First-principles data

r2SCAN+rVV10 predicts that monoclinic Ba$_2$GaAsN (P2$_1$/m, #11) has a density of states at the Fermi level of 0.38 per eV per atom. HISS predicts that a (100) thin film of FeCo$_2$Pt intermetallic (about 7 Å thick, with Ru for the outermost Fe) has an average DOS within approximately ±0.2 eV of the Fermi level of 0.286 states/eV per atom, a spin polarization near the Fermi level of -34.28 % and a largest local spin magnetic moment μ$_{spin}$ of 3.487 Bohr magnetons. DFT-r2SCAN gives Ho2Mo3Si4 (P21/c) an imaginary dielectric function ε$_2$ (interband only) at 0.5 eV of 69, an imaginary dielectric function ε$_2$ (interband only) at 0.75 eV of 36, an imaginary dielectric function ε$_2$ (interband only) at 1 eV of 31, an imaginary dielectric function ε$_2$ (interband only) at 1.25 eV of 28, an imaginary dielectric function ε$_2$ (interband only) at 1.5 eV of 22 and an imaginary dielectric function ε$_2$ (interband only) at 2 eV of 19. DFT-r2SCAN predicts that tetragonal ordered Ba$_{0.75}$Ca$_{0.25}$Zn (P4/mmm, #123) has a 5p-projected electron count per Ba site in the occupied bands of 6.0, a barycentre of the filled part of the Ba 5p band referenced to the Fermi energy of -14.07 eV, a 3d-projected electron count per Zn site in the occupied bands of 10 and a barycentre of the filled part of the Zn 3d band referenced to the Fermi energy of -7.20 eV.